| Formula | Symmetry | Method | Result |
|---|---|---|---|
| Heusler GaTiNi2 | Fm-3m, no. 225 | PBE | density 7.62 g cm⁻³; E_hull (compound itself excluded from the hull) -36 meV per atom; cohesion energy 4.90 eV atom⁻¹; total density of states (TDOS) at E_F 0.91 per eV per atom |
| CdLi2F4 | C2/m, no. 12 | rev-vdW-DF2 | density 3.58 g cm⁻³; E_hull (compound itself excluded from the hull) 44 meV per atom |